Calculated properties

TiTa8W2 (C2/m) by r²SCAN → Ti 3d orbital occupancy per atom 2.8, Ti 3d-band center vs. E<sub>F</sub> (occupied states) -1.28 eV, Ta 5d orbital occupancy per atom 4.0, Ta 5d-band center vs. E<sub>F</sub> (occupied states) -1.85 eV, W 5d orbital occupancy per atom 5.1, W 5d-band center vs. E<sub>F</sub> (occupied states) -2.02 eV
Ba<sub>6</sub>Sb<sub>3</sub>IBr<sub>2</sub> (C2/m), 121Sb Mössbauer resonance by r2SCAN+rVV10 → mean isomer shift δ with respect to InSb 1.16 mm/s
TaNbAsP (Cm) by r²SCAN → highest phonon frequency at q = 0 for the cell used in the calculation 388.0 1/cm, ΔH<sub>mix</sub> relative to Nb<sub>2</sub>AsP (Cm) and Ta<sub>2</sub>AsP (Cm) 0.830 meV per atom
FeLiP<sub>2</sub>O<sub>7</sub> (P2<sub>1</sub>) by r2SCAN+U → stiffness coefficient c<sub>44</sub> 55.9 GPa, stiffness coefficient c<sub>55</sub> 41.5 GPa, stiffness coefficient c<sub>66</sub> 60.1 GPa, stiffness coefficient c<sub>15</sub> -27.1 GPa, stiffness coefficient c<sub>25</sub> -22.3 GPa, stiffness coefficient c<sub>35</sub> -22.2 GPa
InYCa<sub>2</sub>O (P4/mmm) by r²SCAN → enthalpy of formation -1.62 eV per atom
AlIrZrMg (F-43m) by r²SCAN → maximum Pockels coefficient r<sub>max</sub> 0.40 pm/V, maximum electro-optic figure of merit n³r 29.0 pm/V, highest n³r normalized by the relative permittivity in the field direction 0.82 pm/V, real part of the refractive index 4.179
Sn<sub>3</sub>SeTe<sub>2</sub> (P-3m1), ordering with P3m1 symmetry, 17% of pairs unlike by SOGGA → volume 28.8 Å^3/atom
BaCrP<sub>2</sub>O<sub>8</sub> (11-2) (C2/m), O-terminated, with O and 2 O beneath by r²SCAN → Cr magnetic moment (topmost sites, within atomic spheres) 1.62 Bohr magnetons
In2Al (I4/mcm) by r²SCAN → interband ε<sub>2</sub> at 3 eV 5.2, interband ε<sub>2</sub> at 5 eV 0.99
Au<sub>2</sub>SrO<sub>4</sub> (I4<sub>1</sub>/a), Gd atom occupying a Sr lattice site by DD-RSH-CAM (remark: further charges may be stable; 4f levels left out) → E(1+/0) - E<sub>VBM</sub> 3.26 eV, donor ionization energy (1+/0) 0.95 eV
CoFe<sub>2</sub> (P-3m1) by GGA-PBEsol → lowest zone-center optical phonon frequency (negative if imaginary) 210.6 1/cm
HfCu<sub>2</sub>Te<sub>3</sub> (C2/m), native Hf interstitial, in the growth environment that most promotes this defect by r2SCAN with HSE06 band edges (remark: further charges may be stable) → formation energy for E<sub>F</sub> in the middle of the band gap 3.21 eV
zinc-blende BN, N-on-B antisite by r2SCAN with HSE06 band edges → photoluminescence linewidth at room temperature for recombination of a valence-band hole with the defect in charge state 0 0.74 eV
ZrO2 (Pca21), Mo on Zr's site, in the growth that favours it most by r2SCAN with HSE06 band edges → ΔE<sub>f</sub>(q = +2) with the Fermi energy at the VBM -4.33 eV, ΔE<sub>f</sub>(q = +1) with the Fermi energy at the VBM -1.84 eV, ΔE<sub>f</sub>(q = 0) with the Fermi energy at the VBM 0.89 eV, ΔE<sub>f</sub>(q = -1) with the Fermi energy at the VBM 4.83 eV, ΔE<sub>f</sub>(q = -2) with the Fermi energy at the VBM 9.78 eV, ΔE<sub>f</sub>(q = -3) with the Fermi energy at the VBM 14.80 eV
LaGa<sub>2</sub>(0001) [P6/mmm] on ThO<sub>2</sub>(111) [Fm-3m] by r2SCAN+rVV10 with HSE06 band edges (remark: this method failed a lab check: a barrier's change between two metals on one substrate) → electron Schottky barrier 1.85 eV, hole Schottky barrier 4.18 eV
LiKTe (P6<sub>3</sub>/mmc) by PBEsol0 → calculated smallest direct gap 3.490 eV